Simulation summary

With r2SCAN, we obtain for tetragonal CrRu₂Ni₉ (P4/mmm) a volume of the unit cell of 138.0 Å³, a number of atoms in the cell of 12 and a volume per atom of 11.50 Å³.
With r2SCAN, we obtain for hexagonal BaSiTeO₆ (P-6c2) a conventional cell volume of 250.6 Å³ and a number of formula units Z of 2.
With r2SCAN+rVV10, we obtain for orthorhombic KAu₂AsS₄ (I222) a cell volume of 402.7 Å³ and a number of atoms in the cell of 16.
With HSEsol, we obtain for orthorhombic Nb₃Mo₅ (Fmmm) a unit-cell volume (Z = 4) of 506.5 Å³.
Calculations on hexagonal La₂Zn₂GeSn (P-6m2) with PET-OMat-S (machine-learned potential) yield a cell volume of 149.9 Å³ and a number of atoms in the cell of 6.
Calculations on Rb4SSe (R-3m) with r2SCAN yield a cell volume V (hexagonal axes) of 742.3 Å³, a number of formula units Z of 3 and a volume per atom of 41.24 Å³.
With r2SCAN, we obtain for hexagonal LaPt₅ (P6/mmm) a volume of the conventional unit cell of 112.2 Å³ and a number of formula units Z of 1.
With r2SCAN+rVV10, we obtain for orthorhombic Li₃AlGeO₅ (Pna2₁) a volume of the unit cell (40 atoms) of 408.4 Å³ and a volume per atom of 10.21 Å³.